First-principles data

Zr2S2SeTe in P3m1 (+1.5% biaxial strain in the (0001) plane) was studied in DFT-LDA (remark: without LO-TO splitting), where its highest Γ-point phonon frequency equals 312 cm⁻¹. L12 NiAu3 was studied in optB86b-vdW (remark: without LO-TO splitting), where its highest Γ-point phonon frequency equals 172 cm⁻¹. Cu2SrSiSe2Te2 in No. 5 (on the lattice of BaCu2SiSe2Te2) was studied in DFT (PBEsol) (remark: without LO-TO splitting), where its highest Γ-point phonon frequency equals 381 cm⁻¹. Al3In5Sb8 in No. 8 was studied in r2SCAN meta-GGA (remark: without LO-TO splitting), where its highest Γ-point phonon frequency equals 309 cm⁻¹. Ge8Si7C in No. 160 was studied in PET-OMAD-S (machine-learned potential) (remark: without LO-TO splitting), where its highest Γ-point phonon frequency equals 624 cm⁻¹. Within r2SCAN meta-GGA, alpha-Cr2Ti (-0.5% uniaxial strain along [111]) (remark: without LO-TO splitting) is found to have a highest Γ-point phonon frequency of 412 cm⁻¹. Within Stillinger-Weber (force field), Zn3CdS3Se in No. 160 (remark: without LO-TO splitting) is found to have a highest Γ-point phonon frequency of 453 cm⁻¹. Zr2MoCu in P4/mmm (on the lattice of Zr2MoAu) was studied in MACE-MPA-0 (machine-learned potential) (remark: without LO-TO splitting), where its highest Γ-point phonon frequency equals 161 cm⁻¹. Within optB88-vdW, Sn3GeS2Se6 in P3m1 (+2.4% uniaxial strain along [1-100]) (remark: without LO-TO splitting) is found to have a highest Γ-point phonon frequency of 292 cm⁻¹. Within r2SCAN meta-GGA, OsNb11 in No. 71 (remark: without LO-TO splitting) is found to have a highest Γ-point phonon frequency of 238 cm⁻¹. Within rVV10, perfluoronaphthalene (C10F8) (at 0.5 GPa) (remark: without LO-TO splitting) is found to have a highest Γ-point phonon frequency of 1631 cm⁻¹. SnCrO2 in No. 194 was studied in PET-OMat-S (machine-learned potential) (remark: without LO-TO splitting), where its highest Γ-point phonon frequency equals 576 cm⁻¹. TaCrInO6 in No. 102 was studied in r2SCAN+U (remark: has imaginary modes; without LO-TO splitting), where its highest Γ-point phonon frequency equals 824 cm⁻¹. GaCuSiO4 in No. 74 was studied in MACE-MPA-0 (machine-learned potential) (remark: without LO-TO splitting), where its highest Γ-point phonon frequency equals 831 cm⁻¹. MoVF6 in No. 148 (+0.75% uniaxial strain along [11-20]) was studied in HSE06 hybrid DFT (remark: without LO-TO splitting), where its highest Γ-point phonon frequency equals 627 cm⁻¹. Within EAM (force field), Ti7Cu4Co in No. 35 (remark: without LO-TO splitting) is found to have a highest Γ-point phonon frequency of 343 cm⁻¹. Within DFT (PBEsol), In2Na2OSe3 in No. 5 (on the lattice of Na2Ga2OSe3) (remark: without LO-TO splitting) is found to have a highest Γ-point phonon frequency of 550 cm⁻¹. Within r2SCAN meta-GGA, WCu3O6 in No. 205 (remark: without LO-TO splitting) is found to have a highest Γ-point phonon frequency of 864 cm⁻¹. Within r2SCAN+rVV10, Ge2P2S6 in No. 7 (remark: without LO-TO splitting) is found to have a highest Γ-point phonon frequency of 617 cm⁻¹. Within rVV10, Zr2SiAsTe2 in P-4m2 (+0.75% biaxial strain in the (001) plane) (remark: without LO-TO splitting) is found to have a highest Γ-point phonon frequency of 316 cm⁻¹. Within PET-OMat-S (machine-learned potential), CoIrZr2 in No. 123 (remark: without LO-TO splitting) is found to have a highest Γ-point phonon frequency of 206 cm⁻¹. Al3BNP3 in No. 8 (at 2 GPa) was studied in HSE06 hybrid DFT (remark: without LO-TO splitting), where its highest Γ-point phonon frequency equals 737 cm⁻¹. NiPtCo2Ru4 in No. 38 was studied in DFT (PBEsol) (remark: without LO-TO splitting), where its highest Γ-point phonon frequency equals 265 cm⁻¹. Within HSE06 hybrid DFT, A15 V3Si in No. 223 (-3% uniaxial strain along [110], other dimensions held) (remark: without LO-TO splitting) is found to have a highest Γ-point phonon frequency of 392 cm⁻¹.